Computed values

| Crystal | Symmetry | Functional | Remark | Result |
|---|---|---|---|---|
| NiCo6Al | P4/mmm | MACE-MPA-0 (machine-learned potential) | - | unit cell volume (8 atoms) 89.23 Å³; volume per atom 11.15 Å³ |
| NaBrF2 | P6_3/mmc | PBE0-1/3+SOC | - | unit cell volume (8 atoms) 146.6 Å³; volume per atom 18.33 Å³ |
| Al5Mo | R-3c | HSE12s | - | unit cell volume (hexagonal axes) 544.5 Å³; number of formula units Z 6 |
| Zn3HgCsAs3 | Pmm2 | r2SCAN+rVV10 | - | unit cell volume (8 atoms) 192.2 Å³ |
| NiYP | P6_3/mmc | r²SCAN | - | unit cell volume (Z = 2) 100.9 Å³ |
| Sn2SiGeSe8 | P-1 | BEEF-vdW | - | unit cell volume (12 atoms) 327.0 Å³; volume per atom 27.25 Å³ |
| ThSnS | P4/nmm | r²SCAN | - | unit cell volume (6 atoms) 149.6 Å³ |
| DyNiAl4 | Cmcm | GGA-PBE | - | unit cell volume 414.0 Å³; number of formula units Z 4; volume per atom 17.25 Å³ |
| MoNaSO | R3m | GGA-PBEsol | - | unit cell volume (hexagonal axes) 160.5 Å³; number of atoms in the cell 12; volume per atom 13.37 Å³ |
| AlAuZr | F-43m | GGA-PBEsol | - | unit cell volume 244.3 Å³; number of atoms in the cell 12; volume per atom 20.36 Å³ |
| ZrNa2I6 | R-3 | r2SCAN+rVV10 | - | unit cell volume (hexagonal axes) 1015 Å³; number of formula units Z 3 |
| ThTl3F7 | Cmcm | r²SCAN | - | unit cell volume 1570 Å³; number of formula units Z 8 |
| B4 MgS | - | r2SCAN+rVV10 | - | unit cell volume 90.00 Å³; number of formula units Z 2 |
| In4Mg2Se3S5 | Cm | r2SCAN+rVV10 | - | unit cell volume 657.7 Å³; number of formula units Z 2 |
| Mg3Cr | I4/mmm | PET-OMat-S (machine-learned potential) | - | unit cell volume (Z = 4) 326.2 Å³ |
| KIF6 | R-3 | SevenNet-0 (machine-learned potential) | doubtful | unit cell volume (hexagonal axes) 417.5 Å³; number of formula units Z 3 |
| BeNa2Ge3 | Pmma | r2SCAN+rVV10 | - | unit cell volume 253.9 Å³; number of formula units Z 2 |
| B3AlP3As | Pmm2 | SCAN+rVV10 | - | unit cell volume 111.8 Å³; number of formula units Z 1; volume per atom 13.97 Å³ |
| ZrSeH2 | R3m | HSE | - | unit cell volume (hexagonal axes, 12 atoms) 146.1 Å³; volume per atom 12.17 Å³ |
| Au3CsS2 | P-3m1 | HSE | - | unit cell volume (Z = 1) 196.9 Å³ |
| TcO3 | Pm-3m | GGA-PBE | doubtful | unit cell volume 53.16 Å³; number of formula units Z 1 |
| CdZn2Sn | F-43m | GGA-PBEsol | - | unit cell volume (Z = 4) 317.0 Å³; volume per atom 19.81 Å³ |
| NaCl-type SrSe | - | r2SCAN+rVV10 | - | unit cell volume 243.9 Å³; number of formula units Z 4 |
| cubic In2Ge2O7 | - | r²SCAN | - | unit cell volume 925.8 Å³; number of formula units Z 8 |
| Ti2ZrHfO8 | Pm | GGA-PBE | - | unit cell volume 141.4 Å³; number of formula units Z 1; volume per atom 11.78 Å³ |
| Sn3CaSe4 | Cmmm | CAM-B3LYP | - | unit cell volume 450.7 Å³; number of atoms in the cell 16 |
| NiGeSi2P4 | I-42m | r²SCAN | - | unit cell volume 284.8 Å³; number of atoms in the cell 16; volume per atom 17.80 Å³ |
| MgPb2SnSe4 | Cmmm | r²SCAN | - | unit cell volume 432.1 Å³; number of formula units Z 2; volume per atom 27.01 Å³ |
| Ti2PbSrO6 | P4/mmm | GGA-PBE | - | unit cell volume (Z = 1) 123.7 Å³ |
| GaRuMg | I4mm | r²SCAN | - | unit cell volume 91.37 Å³; number of formula units Z 2; volume per atom 15.23 Å³ |
| GaPSSe3 | P1 | PET-OMAD-S (machine-learned potential) | - | unit cell volume (6 atoms) 146.5 Å³ |
| Co3Mn | R-3m | r²SCAN | - | unit cell volume (hexagonal axes, Z = 3) 140.6 Å³ |